Calculated properties

compound; symmetry; theory; result
Ag3PdF6; Fmmm; DFT (r2SCAN); energy offset ΔE to the next same-spin valence band 0.04 eV
Cr1 H7 Na3; #8; DFT (r2SCAN); energy offset ΔE to the next same-spin valence band 0.00 eV
Ba6 Cr2 Na2 O17 Ru2; #194; DFT (r2SCAN); energy offset ΔE to the next same-spin valence band 0.00 eV
Br6 Fe1 Hg1 Rb2; #12; r²SCAN+U+rVV10; energy offset ΔE to the next same-spin valence band 0.10 eV
Ag2 Ca1 Cl8 Pu1; #10; r²SCAN+rVV10; energy offset ΔE to the next same-spin valence band 0.00 eV
Ag1 Cl8 Co2 Rb3; #164; r²SCAN+U+rVV10; energy offset ΔE to the next same-spin valence band 0.15 eV
Gd1 O9 Sb3; #11; DFT (r2SCAN); energy offset ΔE to the next same-spin valence band 0.00 eV
Co1 Cs1 O8 S2; #2; r²SCAN+U; energy offset ΔE to the next same-spin valence band 0.00 eV
Cl2 F4 Tl2 W1; #12; r²SCAN+U; energy offset ΔE to the next same-spin valence band 0.06 eV
BaSrAm2O6; P21/m; DFT (r2SCAN); energy offset ΔE to the next same-spin valence band 0.02 eV
Mn1 O6 Se2 Sr1; #14; r²SCAN+U; energy offset ΔE to the next same-spin valence band 0.00 eV
Cu1 O4 Se1; #2; DFT (r2SCAN); energy offset ΔE to the next same-spin valence band 0.02 eV
Fe2 K2 Np1 O6; #8; r²SCAN+U; energy offset ΔE to the next same-spin valence band 0.04 eV
C6H14CuN2O5; #15; r²SCAN+rVV10; energy offset ΔE to the next same-spin valence band 0.19 eV
KAgMnBr4; P21/m; r²SCAN+U+rVV10; energy offset ΔE to the next same-spin valence band 0.20 eV
K2CoCl2F4; C2/m; r²SCAN+U; energy offset ΔE to the next same-spin valence band 0.00 eV
Na2 O7 Ru2; #12; DFT (r2SCAN); energy offset ΔE to the next same-spin valence band 0.00 eV
Rb4Fe2S5; P-1; r²SCAN+rVV10; energy offset ΔE to the next same-spin valence band 0.10 eV
Ce1 O2 Sc1 Se1; #99; DFT (r2SCAN); energy offset ΔE to the next same-spin valence band 1.97 eV
Bi1 Br6 Mn1 Tl1; #163; r²SCAN+U+rVV10; energy offset ΔE to the next same-spin valence band 0.16 eV
Ag2 Cr1 Ga1 O4; #164; r²SCAN+U; energy offset ΔE to the next same-spin valence band 0.00 eV
La2 Pu1 Te6 Tl3; #12; r²SCAN+rVV10; energy offset ΔE to the next same-spin valence band 0.26 eV
PbFePuO5; C2/c; r²SCAN+U; energy offset ΔE to the next same-spin valence band 0.00 eV
TiH2I3; P63/mmc; r²SCAN+U+rVV10; energy offset ΔE to the next same-spin valence band 0.00 eV
Cl2 F1 Tl1 V1; #123; r²SCAN+U; energy offset ΔE to the next same-spin valence band 0.00 eV
AgHfTeO6; C2/c; DFT (r2SCAN); energy offset ΔE to the next same-spin valence band 0.00 eV
Li1 Mn1 Na1 Se2; #156; DFT (r2SCAN); energy offset ΔE to the next same-spin valence band 0.01 eV
beta-Cu5O2(SeO3)2Cl2; -; DFT (r2SCAN); energy offset ΔE to the next same-spin valence band 0.08 eV
Ca2 Mo1 O6 Zr1; #14; r²SCAN+U; energy offset ΔE to the next same-spin valence band 0.00 eV
F9 Tl3 V1 Zn2; #164; r²SCAN+U; "energy offset ΔE to the next same-spin valence band 0.00 eV; ΔE to VB top of opposite spin 2.70 eV"